r2SCAN run on Ti5Si3N in P6_3/mcm finished: plasma frequency = 2.57 eV, square root of the mean-square Fermi velocity = 2.82 ×10⁵ m/s, λ × ρ0 = 22.2 ×10⁻¹⁶ Ω m², smallest principal plasma frequency = 2.28 eV, ħω_p (max) = 3.07 eV, figure of merit ρλ along the optimal transport axis = 15.9 ×10⁻¹⁶ Ω m²
HSE06 run on RbNa3WO5 in C2/m finished: theoretical lowest direct bandgap = 5.34 eV, theoretical SOC-corrected band gap = 5.28 eV, theoretical minimum direct band gap with spin-orbit coupling = 5.31 eV
r2SCAN+rVV10 run on Fm-3m LiBr(100) on R-3m CuCrO2(1-102) finished: work of separation = 0.545 J m-2, shortest interfacial contact distance = 1.93 Å, interface dipole potential = -0.237 eV
r2SCAN+rVV10 with HSE06 band edges run on BaTb2S4 in Pnma, terbium vacancy defect, Wyckoff 4c, x = 0.07, y = 0.25, z = 0.39 (remark: further charges may be stable; 4f levels left out) finished: (2-/3-) thermodynamic transition level above the valence band edge = 1.33 eV, (2-/3-) thermodynamic transition level below the conduction band edge = 1.24 eV
r2SCAN+D3(BJ)-ATM run on Sb2O5 in Fdd2, +2% biaxial strain in the (001) plane finished: theoretical energy gap = 1.5 eV [observed: Sb2O5 (phase not stated): band gap = 3.0 eV (anodic passive film on the metal)]
LDA run on Al4SbAs3 in Pm-3m finished: density of states within about 0.4 eV of the Fermi energy = 0.412 states/eV per atom, Voigt–Reuss–Hill shear modulus = 20.90 GPa, isotropic Young's modulus in the Voigt–Reuss–Hill (VRH) scheme = 57.85 GPa, maximum zone-centre phonon frequency ω_max of the modelled cell = 306.5 cm-1, Poisson's ratio (Voigt–Reuss–Hill average) = 0.384, longitudinal sound speed in the polycrystalline material = 4.737 km/s
r2SCAN+U run on Cs2RbNpCl6 in P2_1/c finished: magnetic moment at the Np site = 3.70 μ_B
r2SCAN run on RbDyO2 in R-3m (remark: 4f levels left out) finished: ΔE_hull = 0.0 meV atom⁻¹, mass density = 6.82 g cm⁻³
r2SCAN run on Rb3SrCd2F9 in P-3m1 finished: volume per atom = 18 Å3/atom
r2SCAN run on GdCuSn in P6_3mc finished: abs(CQ) for Cu = 4.28 MHz, highest zero-field quadrupole resonance frequency of the Cu nuclei = 2.14 MHz, electric field gradient (EFG) Vzz at tin nuclei = 7.79 ×10²¹ V/m², asymmetry parameter of the electric field gradient at Sn = 0.02
r2SCAN+rVV10 and r2SCAN run on RbSm2CuSe4 in Cmcm finished: mean energy of the longitudinal polar phonons = 22 meV
r2SCAN run on ScNb(PO4)2(SO4) in Cc finished: per-atom electron population of the occupied S(3p) states = 1.2, centroid of the occupied S 3p PDOS (E_VBM = 0) = -6.86 eV, per-atom electron population of the occupied O(2p) states = 4.9, centroid of the occupied O 2p PDOS (E_VBM = 0) = -3.12 eV